Simulation summary

| formula | space group | case | functional | remark | result |
|---|---|---|---|---|---|
| Pr5Sn4 | Pnma | - | r2SCAN meta-GGA | 4f levels left out | states at Fermi level with spin-orbit coupling 0.47 per eV per atom |
| trigonal MgSSeZn | P3m1, no. 156 | - | HSE06 hybrid DFT | - | net magnetic moment 0.00 μB/atom |
| tetragonal C2SiTa | P-4m2, no. 115 | Nb_{Ta} defect, 1 of 8 replaced | DFT-LDA | doubtful: it includes the strain energy of another functional's geometry | substitution energy 0.29 eV |
| substitutional C on the Ge/Si site at the PtSi(110)/Si0.5Ge0.5(111) interface | - | 0.63×10¹⁴ atoms/cm² | r2SCAN meta-GGA | another sort of site lies lower; the Fermi level reaches a band edge; an idealized interface; this method failed its lab check | shift of the electron barrier (doped less clean) -0.01 eV |